Computed values

MgNbRuIn (space group F-43m) | r2SCAN shifted to the HSE06 gap | refractive index extrapolated to infinite wavelength: 5.01 | electronic dielectric constant: 25.1 | index of refraction at 589 nm: 5.52 | photon energy hν at the 1 per micron onset of direct absorption: 1.54 eV | calculated energy difference ΔE (absorption onset minus band gap): 0.50 eV | photon energy hν at the 10 per micron onset of direct absorption: 1.59 eV
CsBa$_{2}$Br$_{5}$ (space group P2$_{1}$/c) | r2SCAN+rVV10 shifted to the HSE06 gap | refractive index extrapolated to infinite wavelength: 1.80 | electronic dielectric constant: 3.23 | index of refraction at 589 nm: 1.83 | birefringence in the long-wavelength limit: 0.011 | Δn at 589 nm: 0.011 | Abbe coefficient: 35